Simulation summary

Task: estimate the r²SCAN+rVV10 result for NiAuO2 (space group P63/mmc).
Answer: total spin moment per formula unit 1.0 μB

Q: What does hybrid DFT (HSE06) give for Bi$_2$IO$_4$Pr (space group P4/mmm) (remark: other calculations of this phase find no net moment)?
A: The net magnetisation is 1.94 μB per formula unit.

Task: estimate the DFT (LDA) result for EuLaMg$_2$ (space group Fm$\bar{3}$m) (remark: another spin order may be lower).
Answer: net magnetisation 7.34 μB per formula unit

Task: estimate the vdW-DF3-opt2 result for demicheleite-(Cl) (BiClS).
Answer: magnetic moment per formula unit 0.00 μB

Task: estimate the r²SCAN+U result for Cr$_2$O$_6$Pd (space group Pnnm).
Answer: total spin moment per formula unit 0.00 μB

Q: What does DFT (r2SCAN) give for NiS$_2$Sr (space group P4/nmm)?
A: The magnetic moment per formula unit is 0.00 μB.

Task: estimate the DFT (r2SCAN) result for Sc6GaAl (space group P4/mmm).
Answer: magnetic moment per formula unit 3.62 μB

Q: What does r²SCAN+rVV10 give for half-Heusler RhSnTa?
A: The magnetic moment is 0.00 μB/formula unit.

Task: estimate the r²SCAN+rVV10 result for As$_2$Sc$_2$Se$_2$Zr (space group P2$_1$/m).
Answer: net magnetic moment 0.00 μB/formula unit

Q: What does r²SCAN-L give for CrNTi$_2$ (space group R$\bar{3}$m) (remark: another spin order may be lower)?
A: The magnetic moment is 1.73 μB/formula unit.

Task: estimate the r²SCAN+U+rVV10 result for Br$_4$MnZn (space group R$\bar{3}$m) (remark: the magnetic order is undecided).
Answer: total magnetic moment per formula unit 5.00 μB

Q: What does DFT (r2SCAN) give for CaFeN$_2$ (space group I$\bar{4}$2d)?
A: The total magnetic moment per formula unit is 0.00 μ_B.

Task: estimate the hybrid DFT (HSE06) result for TaCo4Ge5 (space group P4/mmm) (remark: another spin order may be lower).
Answer: magnetic moment 4.18 μB per formula unit

Task: estimate the DFT (r2SCAN) result for C$_6$Nb$_5$Zr (space group C2/m).
Answer: magnetic moment 0.00 μB per formula unit

Q: What does DFT (r2SCAN) give for Nd2FeO4 (space group I4/mmm) (remark: another spin order may be lower)?
A: The total magnetic moment is 10.12 μB/formula unit.

Task: estimate the HSE06+D3 result for BH$_2$N (space group Amm2).
Answer: total spin moment per formula unit 0.00 μB

Q: What does DFT (r2SCAN) give for CaLa$_5$ (space group P$\bar{3}$m1)?
A: The net magnetic moment is 0.00 μB per formula unit.

Q: What does hybrid DFT (HSE06) give for K2GeSi10 (space group Ama2)?
A: The net magnetic moment is 0.00 μB/formula unit.

Q: What does DFT (r2SCAN) give for O$_{48}$OsPb$_{16}$Ti$_3$Zr$_{12}$ (space group P1) (remark: the magnetic order is undecided)?
A: The net magnetic moment is 2.00 μB/formula unit.

Task: estimate the r²SCAN+rVV10 result for As$_7$Ga$_6$IrLi$_2$ (space group C2).
Answer: magnetic moment per formula unit 0.00 μB

Q: What does revTPSS give for half-Heusler BiDyPt (remark: 4f moments left out)?
A: The magnetic moment per formula unit is 0.00 μB.

Q: What does r²SCAN+U give for F$_8$Mn$_2$Rb (space group P2/m)?
A: The total spin moment is 7.00 μB per formula unit.

Q: What does DFT (r2SCAN) give for O$_4$SnTi (space group Cmm2)?
A: The total spin moment is 0.00 μB per formula unit.

Q: What does DFT (r2SCAN) give for Ca3Ru (space group R-3c)?
A: The net moment per formula unit is 0.00 μB.

Task: estimate the DFT (r2SCAN) result for BiScO2 (space group P63/mmc).
Answer: net magnetic moment 0.00 μB per formula unit

Q: What does AM05 give for Al$_3$CeNi$_2$ (space group P6/mmm)?
A: The net magnetic moment is 0.00 μB per formula unit.

Task: estimate the optB88-vdW result for Fe$_2$Ni$_7$ (space group P$\bar{3}$1m).
Answer: total magnetic moment 9.66 μB per formula unit

Q: What does DFT (r2SCAN) give for LaVAl2 (space group R-3m)?
A: The net moment per formula unit is 3.61 μB.

Task: estimate the DFT (r2SCAN) result for Ga6S7 (space group P3m1).
Answer: net magnetic moment 0.00 μB/formula unit

Q: What does r²SCAN+rVV10 give for GeSbSe (space group Pnna)?
A: The total magnetic moment per formula unit is 0.00 μB.

Q: What does r²SCAN+rVV10 give for MnSe$_4$Sn (space group C2/m)?
A: The net moment per formula unit is 2.94 μB.

Q: What does DFT (r2SCAN) give for NbNi$_4$Pt (space group F$\bar{4}$3m)?
A: The total magnetic moment per formula unit is 0.97 μ_B.